Calculated properties

Q: What does HSE06 + SOC give for electrons in CsSH (I4/m)?
A: The S at carrier concentration 1e+18 cm⁻³ and T = 300 K is -447 μV K⁻¹, the S at carrier concentration 1e+19 cm⁻³ and T = 300 K is -253 μV K⁻¹, the S at carrier concentration 1e+20 cm⁻³ and T = 300 K is -95 μV K⁻¹ and the S at carrier concentration 1e+21 cm⁻³ and T = 300 K is -33 μV K⁻¹.

Task: estimate the DFT (PBEsol) result for Ga5InN6 (P31m).
Answer: ε_s 11

Q: What does HSE06 hybrid DFT give for CuFrF4 (P4/mbm)?
A: The calculated electronic band gap is 3.7 eV.

Task: estimate the r2SCAN meta-GGA result for Au2Zn2O3 (I41/amd).
Answer: magnetic moment per atom 0.0 Bohr magnetons per atom

Task: estimate the HSE06 hybrid DFT result for electrons in AlPrH6 (R-3m).
Answer: highest power factor normalised by the relaxation time at 300 K 14 ×10¹⁰ W/(m K² s), highest power factor normalised by the relaxation time at 600 K 45 ×10¹⁰ W/(m K² s) and highest power factor normalised by the relaxation time at 900 K 89 ×10¹⁰ W/(m K² s)

Q: What does r2SCAN meta-GGA give for NbTiC2 (P4/mmm)?
A: The number of electrons in occupied 3d states per Ti atom is 2.7, the mean energy of the filled titanium 3d states measured from the Fermi level is -3.60 eV, the number of electrons in occupied 4d states per Nb atom is 3.9, the number of electrons in occupied 2p states per C atom is 3.3 and the mean energy of the filled carbon 2p states measured from the Fermi level is -3.99 eV.

Task: estimate the r2SCAN meta-GGA result for La10US16 (P-4).
Answer: average QTAIM charge of La 1.88 e, average QTAIM charge of U 1.93 e and average QTAIM charge of S -1.29 e

Task: estimate the HSE06 hybrid DFT result for NiPtNb2 (P4/mmm).
Answer: formation energy per atom -0.4 eV/atom

Task: estimate the PET-OMat-S (machine-learned potential) result for the (10-10) surface of Au3Co2Hf3 (P-62m) (18.0 Å thick).
Answer: surface formation energy 2.1 J/m^2

Q: What does r2SCAN with HSE06 band edges give for an aluminum-on-germanium substitution (Al_Ge) in Ca4GeN4 (P21/c) (at the allowed chemical potentials that minimize its formation energy)?
A: The formation energy (E_F = E_g/2) is 0.67 eV.

Task: estimate the r2SCAN+U result for FeTlFr2O4 (I-4).
Answer: largest local spin moment inside an integration sphere 3.73 Bohr magnetons

Q: What does r2SCAN meta-GGA give for ZnAgSr (C2/m)?
A: The D(E_F) is 0.58 per eV per atom.